Calculated properties

Calculations on orthorhombic Fr2Ag2ZrSe4 (C222) with r2SCAN+rVV10 yield an electron density of states mass of 0.34 m_e, an effective density of conduction states at 300 K of 5.1e+18 per cm³, a distance to the next conduction band of 0.49 eV, a hole mass of 0.97 m_e, a hole density of states mass of 2.4 m_e and an effective density of valence states at 300 K of 9.5e+19 per cm³.